Simulation summary

ScLa3P5 [P6_3/mcm, no. 193] | DFT-r2SCAN | imaginary part of the interband dielectric function at 3 eV 13 | imaginary part of the interband dielectric function at 5 eV 11
ZnCo2TiGe2 [P-3m1, no. 164] | DFT-r2SCAN | electrical resistivity at 300 K 34 uOhm cm
ZnCaLi2Rb2Se4 [C222, no. 21], sheared by +1.12% between the [010] and [001] axes | DFT-PBEsol | frequency of the lowest Γ-point optical mode (negative values denote imaginary frequencies) 44.68 cm^-1 | mean high-frequency relative permittivity 4.536 | n_∞ (orientational average) 2.130
Sc6InS4 [Cmcm] | DFT-r2SCAN | imaginary part of the interband dielectric function at 3 eV 6.5 | imaginary part of the interband dielectric function at 5 eV 5.8
FrAs4O6Cl [P6/mmm] | r2SCAN+SOC | valence-band spin splitting 0.00 meV | k-linear spin-splitting coefficient of the valence band 0.00 eV Å | spin splitting of the conduction band 0.00 meV | conduction-band spin-splitting coefficient α 0.00 eV Å
Cu5YBa2S6 [C2/m, no. 12] | DFT-r2SCAN | C46 0.7 GPa
glassy Zn–Sn–In–O (23.2 at.% Zn, 12.6 at.% Sn, 6.3 at.% In and 57.9 at.% O) | r2SCAN+rVV10 (remark: a learned potential made the glass) | ρ 6.14 g/cc
Ga2SiS [I-42d, no. 122], silicon self-interstitial | r2SCAN with HSE06 band edges | ZPL of the conduction-band-to-defect transition (initial charge state +1) 1.12 eV | lattice reorganization energy λ (e⁻ capture, initial q = +1) 0.13 eV | mean phonon energy E_ph for capture of an electron by the +1 charge state 26 meV | lower bound on the Huang–Rhys factor S for electron capture in charge state +1 5.1 | classical nonradiative multiphonon (NMP) barrier for electron capture in charge state +1 1.85 eV | PL peak position for radiative electron capture by the +1 charge state 0.99 eV